First-principles data

## GaAsSb (Sb fraction 0.6875)/GaAsSb (Sb fraction 0.4375) heterostructure on a (001) InP substrate
HSE06 + SOC results
conduction band offset of the second layer with respect to the first layer: -0.174 eV
valence band offset of the first layer with respect to the second layer: 0.213 eV
calculated bandgap of the first layer: 0.652 eV
calculated bandgap of the second layer: 0.690 eV